Calculated properties

When CuMg2InSe4 (space group Cm) is calculated with r2SCAN+rVV10, the vibrational entropy (50 K) is 46.4 J/(mol K), the vibrational entropy (100 K) is 114.4 J/(mol K), the vibrational entropy (200 K) is 220.8 J/(mol K), the vibrational entropy (298 K) is 292.8 J/(mol K), the vibrational entropy (600 K) is 427.2 J/(mol K) and the vibrational entropy (1000 K) is 528.0 J/(mol K).
When LaTaO4 (space group P2/c) is calculated with r2SCAN, the vibrational entropy (50 K) is 9.0 J/(mol K), the vibrational entropy (100 K) is 33.6 J/(mol K), the vibrational entropy (200 K) is 84.6 J/(mol K), the vibrational entropy (298 K) is 127.2 J/(mol K), the vibrational entropy (600 K) is 217.8 J/(mol K) and the vibrational entropy (1000 K) is 290.4 J/(mol K).